Simulation summary

AM05 run on ordered TaAs0.5P0.5 (Pmc2_1, orthorhombic) finished: volume of the conventional unit cell = 131.3 Å³, number of atoms in the cell = 8
SevenNet-l3i5 (machine-learned potential) run on Ba2Cu2PSbF2 (P4mm) finished: conventional cell volume (8 atoms) = 174.5 Å³
r2SCAN+D4 run on UOBr4 (I4/m, tetragonal) finished: volume of the conventional unit cell (Z = 2) = 374.3 Å³, volume per atom = 31.19 Å³
DFT-PBEsol run on PbTiO2Se (Pmm2, orthorhombic) finished: conventional cell volume = 87.54 Å³, number of formula units Z = 1